DFT results

| Compound | Space group | Functional | Result |
|---|---|---|---|
| FeF2 | P42/mnm | GGA-PBEsol | cell volume (Z = 2) 70.92 Å³ |
| Re4Os2Ir | P63/mmc | r²SCAN | unit cell volume (14 atoms) 201.5 Å³ |
| LiVSiO4 | Cmcm, orthorhombic | r²SCAN | cell volume (Z = 4) 271.0 Å³ |
| LiLa3O | Pm-3m | r²SCAN | cell volume V 133.2 Å³; number of atoms in the cell 5; volume per atom 26.65 Å³ |
| Y3PS2 | P-3m1, trigonal | GGA-PBEsol | conventional cell volume 125.2 Å³; number of formula units Z 1; volume per atom 20.87 Å³ |
| NaMgN | P4/nmm, tetragonal | r²SCAN | unit cell volume 81.24 Å³; number of formula units Z 2; volume per atom 13.54 Å³ |
| Ba2LuWO6 | Fm-3m | r²SCAN | volume of the unit cell (Z = 4) 576.8 Å³ |
| Ga4P2AsSb | R3m, rhombohedral | PET-OMat-S (machine-learned potential) | unit cell volume (hexagonal axes, 24 atoms) 570.5 Å³ |
| LaSF | P4/nmm, tetragonal | r²SCAN | unit cell volume (6 atoms) 114.2 Å³; volume per atom 19.04 Å³ |
| AgInTe2 | I-42d | r²SCAN | unit-cell volume 545.4 Å³; number of atoms in the cell 16 |
| Ti4Mn5FeSi2 | P2/m, monoclinic | r²SCAN | unit-cell volume 163.8 Å³; number of atoms in the cell 12 |
| FeBiTe | P21/c | PET-OMat-S (machine-learned potential) | cell volume V 262.9 Å³; number of atoms in the cell 12 |
| CuAuIn | Imma | r²SCAN | volume of the unit cell 208.4 Å³; number of formula units Z 4 |
| NiCo2Sn2 | Pmma, orthorhombic | PET-OMat-S (machine-learned potential) | cell volume V 152.1 Å³; number of atoms in the cell 10 |
| Cu6Ni2Al3GeS12 | I-4, tetragonal | r²SCAN | cell volume 866.9 Å³; number of formula units Z 2 |
| Cs2AgBiBr6 double perovskite | - | vdW-DF-cx | conventional cell volume (40 atoms) 1418 Å³ |
| V7Rh | Im-3m, cubic | BEEF-vdW | unit-cell volume 215.0 Å³; number of formula units Z 2 |
| PtAu3 | C2/m, monoclinic | optB88-vdW | unit-cell volume 139.5 Å³; number of atoms in the cell 8 |
| ε-TiH2 | I4/mmm | r²SCAN | unit-cell volume (Z = 2) 42.64 Å³ |
| HgSnSe | P3m1, trigonal | optPBE-vdW | conventional cell volume 94.57 Å³; number of atoms in the cell 3; volume per atom 31.52 Å³ |
| Ti3Sn | Pm-3m, cubic | r²SCAN+SOC | unit-cell volume 71.70 Å³; number of atoms in the cell 4 |
| ordered Ge0.2Si0.8C | R3m, rhombohedral | GFN1-xTB (tight binding) | unit cell volume (hexagonal axes) 343.9 Å³; number of atoms in the cell 30; volume per atom 11.46 Å³ |
| Heusler LaCu2In | - | PET-OMat-S (machine-learned potential) | unit-cell volume (Z = 4) 324.1 Å³ |
| FrRb2Ag3As2 | R-3m, rhombohedral | MS0 | cell volume V (hexagonal axes, Z = 3) 759.0 Å³ |
| Hf2CS MAX phase | - | PET-OMAD-S (machine-learned potential) | volume of the unit cell (8 atoms) 115.9 Å³; volume per atom 14.49 Å³ |
| CuAu-ordered GaP0.5As0.5 | P-4m2, tetragonal | GFN1-xTB (tight binding) | volume of the conventional unit cell 92.68 Å³; number of atoms in the cell 4; volume per atom 23.17 Å³ |
| ordered Ta1.5Nb1.5W | Pmmm, orthorhombic | PET-OMat-S (machine-learned potential) | unit-cell volume 141.1 Å³; number of atoms in the cell 8 |
| WMo2 | I4/mmm | GGA-PBEsol | volume of the unit cell 92.65 Å³; number of atoms in the cell 6 |
| Fe3(HPO4)2(OH)5·2H2O | Cm, monoclinic | r²SCAN+U+rVV10 | unit cell volume (62 atoms) 535.1 Å³ |
| Sr3GaPO3 | P63/mmc | GGA-PBEsol | cell volume V 345.3 Å³; number of atoms in the cell 16 |
| LuYO4 | Cm, monoclinic | OFR2 | unit-cell volume 148.2 Å³; number of atoms in the cell 12; volume per atom 12.35 Å³ |
| Nb3CoMo4 | P4/mmm, tetragonal | HISS | unit cell volume (8 atoms) 126.2 Å³ |